Computed values

compound & space group & theory & electronic heat capacity coefficient γ [mJ/(mol K²)] \\
\hline
GaV$_2$C & P6$_3$/mmc & PBEsol+DMFT & 6.524 \\
Pd$_2$NiFeP$_2$ & P$\bar{4}$m2 & PBEsol+DMFT & 2.874 \\